Simulation summary

According to DFT-PBEsol, Mg2ScCu (I4/mmm) has a softest optical mode frequency at q = 0 (negative if unstable) of 68.64 1/cm, a phonon-limited basal-plane resistivity at 300 K of 21.61 micro-ohm cm, a phonon resistivity ρ_ph parallel to c at T = 300 K of 21.79 micro-ohm cm, an EPC constant λ of 0.384 and an electron mean free path at 300 K of 5.852 nm.
According to PET-OMat-S (machine-learned potential), Ru5Mn (Amm2, orthorhombic) has a softest optical mode frequency at q = 0 (negative if unstable) of 125.5 1/cm.
At the hybrid DFT (HSE06) level, NiIBr (P63mc) shows a size of the largest magnetic moment inside any nickel atomic sphere of 1.59 μB, a size of the largest magnetic moment inside any iodine atomic sphere of 0.17 μB and a size of the largest magnetic moment inside any bromine atomic sphere of 0.13 μB.
According to DFT (r2SCAN), Zr2TeSe2 (C2/c) has a reflectance trough wavelength of 650 nm and a reflectance at the dip of 28 %.